| compound | space group | system | functional | remark | result |
|---|---|---|---|---|---|
| MgHg₂S₃ | Cmc2₁, No. 36 | mercury-on-magnesium antisite | DD-RSH-CAM | further charges may be stable | (3+/0) level relative to the valence band maximum 0.14 eV; (3+/0) level's depth below the conduction band minimum 2.06 eV |
| 2H-WSe₂ | - | substitutional magnesium on the tungsten site | r2SCAN+rVV10 with HSE06 band edges | further charges may be stable | (0/-) level relative to the valence band maximum 0.34 eV; (0/-) level's depth below the conduction band minimum 1.16 eV; (-/2-) level relative to the valence band maximum 1.07 eV; (-/2-) level's depth below the conduction band minimum 0.43 eV |
| ZrSiO4 | I41/amd | F on O's site next to P on Si's site | PBE0 | some electrons of F_O–P_Si(-4) may be the host's own | (0/4-) level relative to the valence band maximum 6.39 eV |
| Ba3S4I2 | C2/c | interstitial H | DFT-HSE06 | - | (+/-) level relative to the valence band maximum 1.23 eV; (+/-) level's depth below the conduction band minimum 2.02 eV |